First-principles data

Formula, Symmetry, Method, Layer thickness between outermost nuclei [Å], Layer strain when freed [%], Layer spacing in the crystal [Å], Shortest contact between layers [Å]
tetragonal C10H6CdN12, "I4_1/amd, #141", r²SCAN+rVV10, 10.07, 0.0, 8.14, 2.56